DFT results

Within r²SCAN, BaIrPtGe$_{2}$ (P4/nmm) is found to have a total magnetic moment of 0.00 μB/formula unit.
Within r²SCAN, Li3AuS2 (Ibam) is found to have a total magnetic moment of 0.00 μB/formula unit.
Bi16O7SF32 (P1) was studied in r2SCAN+rVV10, where its total magnetic moment equals 0.00 μB/formula unit.
Within r2SCAN+rVV10, orthorhombic SnWO$_{4}$ is found to have a total magnetic moment of 0.00 μB/formula unit.